Computed values

1. MgRhCo2C (P4/mmm), +0.75% (001) biaxial strain: PBEsol+DMFT Sommerfeld parameter γ 22.170 mJ/(mol K²)
2. TiNi2Al3 (P4/mmm): PBEsol+DMFT Sommerfeld parameter γ 9.414 mJ/(mol K²)